Compound & Symmetry & Case & Functional & Remark & Result \\
\hline
LaCuW$_2$O$_8$ & P-1 & p-type conduction & r²SCAN + SOC & The undoped crystal's own electrons and holes change the coefficient by 10 μV/K or more up to 10¹⁸ per cm³ at 900 K, and the second set's often at heavier doping and lower temperature too. Those values hang on the gap, and on giving electrons and holes the same relaxation time. r2SCAN usually makes a gap too narrow. HSE06 gives these bands a gap of 2.63 eV & max. power factor/τ (T = 300 K) 7.1 ×10¹⁰ W/(m K² s); max. power factor/τ (T = 600 K) 8.8 ×10¹⁰ W/(m K² s); max. power factor/τ (T = 900 K) 7.8 ×10¹⁰ W/(m K² s) \\
In$_3$Ga$_2$P$_4$Sb & Cm & +2.25% shear strain between [100] and [010] & MACE-MPA-0 (machine-learned potential) & - & lowest zone-center optical phonon frequency (negative if imaginary) 59.05 cm⁻¹ \\